DFT results

crystal, symmetry, case, method, remark, surface formation energy [J m⁻²]
Bi4GeTe7(10-14) surface, "P-3m1, trigonal", -, r2SCAN+D4, -, 0.4
Zr4BaN6(130) surface, "Cmcm, orthorhombic", -, r2SCAN, -, 1.1
BeGa2SiAs4, I-4, (102) surface, r2SCAN, -, 0.9
Cr2NiAg2S6(11-1) surface, "C2/m, monoclinic", "S-terminated, with AgCr beneath", r2SCAN, -, 0.7
ZnBiF6(0001) surface, "P-31c, trigonal", "terminated by a half-occupied layer of Zn, with 3 F beneath", r2SCAN, -, 0.1
Bi3Ba(331) surface, "Pm-3m, cubic", -, r2SCAN+rVV10, -, 0.5
MnSbSe2Br, Pnma, "(010) surface, 7.9 Å film", r2SCAN, not the ground state, 0.3
AuRbO(001) surface, "I4/mmm, tetragonal", "AuRbO-terminated, with AuRbO beneath", r2SCAN, -, 0.3
LiI, P63mc, (11-20) surface, r2SCAN, -, 0.1
Sc2V3O8, C2/m, "(100) surface, 9.9 Å film", r2SCAN, -, 1.7
KAs2(110) surface, "C2/m, monoclinic", 13.7 Å slab, r2SCAN+D3(BJ)-ATM, doubtful: it includes the strain energy of another functional's geometry, 0.6
In3Rh2Ir(010) surface, "Cmmm, orthorhombic", 6.6 Å slab, PBEsol, -, 1.5
Ag4Cu, Cmcm, "(001) surface, 8.0 Å film", PBEsol, -, 1.2
Pd4Pt3Hf(100) surface, "Immm, orthorhombic", 9.8 Å slab, SevenNet-l3i5 (machine-learned potential), -, 1.5
FrAu, Pm-3m, (110) surface, r2SCAN, -, 0.2
Ni3CoSi4(010) surface, "Pmc21, orthorhombic", 11.3 Å slab, PBEsol, -, 3.0